Simulation summary

According to r²SCAN, the calcium lanthanum germanide Ca2LaGe4 [Immm] has a formation energy relative to the convex hull of 36 meV/atom, an atomization energy per atom of 4.10 eV/atom, a total DOS at the Fermi energy of 0.44 per eV per atom, a band value of the electronic specific heat coefficient of 7.28 mJ/(mol K²) and a density ρ of 5.00 g/cm3. At the r²SCAN level, Ba3In8Sn3 [Immm] shows a formation energy relative to the convex hull of 55 meV/atom, an atomization energy per atom of 2.97 eV/atom, a total DOS at the Fermi energy of 0.36 per eV per atom, a band value of the electronic specific heat coefficient of 11.9 mJ/(mol K²), a density ρ of 6.58 g/cm3 and a formation energy with SOC of -0.463 eV/atom. According to r²SCAN, intermetallic V2Ni3Pt4 [C2/m] has a formation energy relative to the convex hull of 32 meV/atom, an atomization energy per atom of 5.53 eV/atom, a total DOS at the Fermi energy of 0.84 per eV per atom, a band value of the electronic specific heat coefficient of 17.82 mJ/(mol K²), a density ρ of 14.91 g/cm3 and a formation energy with SOC of -0.408 eV/atom. At the r²SCAN level, BaRhAs2 [Cmcm] shows a formation energy relative to the convex hull of 50 meV/atom, an atomization energy per atom of 4.23 eV/atom, a total DOS at the Fermi energy of 0.45 per eV per atom, a band value of the electronic specific heat coefficient of 4.20 mJ/(mol K²) and a density ρ of 7.08 g/cm3.